{"compound": "trigonal barium zinc oxide (BaZnO2)", "space_group": "No. 152", "method": "vdW-DF-cx", "unit cell volume [Å³]": 201.5, "number of formula units Z": 3}
{"compound": "monoclinic MnNaP2O7", "space_group": "No. 4", "method": "r2SCAN+U", "unit cell volume (22 atoms) [Å³]": 265.1, "volume per atom [Å³]": 12.05}
{"compound": "monoclinic As4O2S3", "space_group": "No. 11", "method": "r2SCAN+D4", "cell volume V (Z = 2) [Å³]": 396.9}
{"compound": "tetragonal GeBi2Te4", "space_group": "No. 119", "method": "GGA-PBEsol", "cell volume [Å³]": 451.5, "number of atoms in the cell": 14}